Calculated properties

Crystal & Space group & System & Functional & Remark & Result & experiment \\
\hline
Rb$_3$K$_{11}$Se$_3$P$_4$O$_{16}$ & No. 1 & - & r2SCAN & - & E$_{form}$ -2.18 eV/atom & - \\
Ru$_2$CoHfB & No. 123 & - & r2SCAN & - & d(log moment)/d(log volume) 2.64; bulk modulus 231 GPa & - \\
BiPbF$_5$ & No. 1 & - & r2SCAN+SOC & - & VB spin splitting 19 meV; spin splitting of the conduction band 470 meV & - \\
FeCoS$_4$ & No. 10 & - & r2SCAN & - & σ$_{abs}$/V for a small spherical nanoparticle in water at λ = 400–700 nm 8.6 μm²/μm³; σ$_{abs}$/V for a small spherical nanoparticle in water at λ = 700–1350 nm 3.5 μm²/μm³ & - \\
CaGeSeO6 & P-31c & - & r2SCAN & - & 4s orbital population per Ge atom (occupied states) 0.6; mean energy of the filled germanium 4s states measured from the valence band edge -7.37 eV; 4p orbital population per Ge atom (occupied states) 1.0; mean energy of the filled germanium 4p states measured from the valence band edge -4.31 eV; 4p orbital population per Se atom (occupied states) 1.4; mean energy of the filled selenium 4p states measured from the valence band edge -5.90 eV & - \\
WSiO$_5$ & No. 15 & - & r2SCAN & - & E$_{form}$ -2.55 eV/atom & - \\
Ba5PtN & C2/c & - & r2SCAN & - & (ρλ)_max (worst transport axis) 115 ×10⁻¹⁶ Ω m²; current spin polarization -4 % & - \\
KZn2(BO3)Cl2 & R32 & holes & r2SCAN+SOC & - & peak thermoelectric power factor per relaxation time at 300 K 13 ×10¹⁰ W/(m K² s); peak thermoelectric power factor per relaxation time at 600 K 22 ×10¹⁰ W/(m K² s); peak thermoelectric power factor per relaxation time at 900 K 24 ×10¹⁰ W/(m K² s) & - \\
Ga$_4$CdAs$_4$Se & No. 160 & C$_\text{As}$, 3a position (0, 0, 0.85), optimal growth conditions for forming this defect & r2SCAN with HSE06 band edges & - & defect formation energy of the 0 charge state for E$_F$ at the valence band edge 2.31 eV; defect formation energy of the -1 charge state for E$_F$ at the valence band edge 2.35 eV & - \\
Ga3AsS2 & Immm & - & PBEsol & - & frequency of the lowest Γ-point optical mode (negative values denote imaginary frequencies) 47.24 cm-1 & - \\
Sn$_4$InTe$_5$ & No. 71 & - & r2SCAN+rVV10 & - & electronic DOS at the Fermi energy 0.25 per eV per atom & - \\
Zn$_2$Rh$_5$NbY$_2$ & No. 127 & - & r2SCAN & - & σ$_{abs}$/V for a small spherical nanoparticle in water at λ = 400–700 nm 15 μm²/μm³; σ$_{abs}$/V for a small spherical nanoparticle in water at λ = 700–1350 nm 4.0 μm²/μm³ & - \\
ZnCaAsF & No. 129 & absolute temperature 300 K & r2SCAN & - & lattice thermal conductivity κ$_L$ 3.7 W/m·K; lattice thermal conductivity κ$_{pure}$ of isotopically pure material 3.7 W/m·K; lattice thermal conductivity including grain-boundary scattering (100 nm grains) 2.7 W/m·K; lattice heat diffusivity 1.6 mm²/s; ρc_v 2.23 MJ/(m³ K); heat-capacity-weighted phonon–phonon linewidth in per cent of frequency 2.4 & - \\
Zn$_4$O$_9$P$_2$ & No. 4 & - & r2SCAN & - & energy above the hull (EAH) 8 meV atom⁻¹; cohesive energy 4.61 eV/atom; theoretical density 4.68 g/cm^3 & - \\
Ge & P43212 & - & r2SCAN & - & strong-absorption onset (α = 10 μm⁻¹) 1.395 eV; reflectivity R(λ = 589 nm) 59.06 %; index of refraction at 589 nm 6.145; extinction coefficient κ (λ = 589 nm) 2.999; index of refraction at 193 nm 0.921; extinction coefficient κ (λ = 193 nm) 2.490 & Ge (diamond, Fd-3m): refractive index = 4 (298 K) \\
Tl$_2$Li$_2$STe$_3$ & No. 5 & under biaxial strain of +1% in the (001) plane & MACE-MPA-0 (machine-learned potential) & without LO-TO splitting & highest phonon wavenumber at q = 0 (without LO–TO splitting) 338 cm-1 & - \\